DFT results

| compound | symmetry | system | method | γ_surf [J m⁻²] |
|---|---|---|---|---|
| Mn6CoOs | Cmmm | (111) surface | r²SCAN | 2.27 |
| Ba3Sn2 (1 0 1) surface | P43212, tetragonal | - | r²SCAN | 0.57 |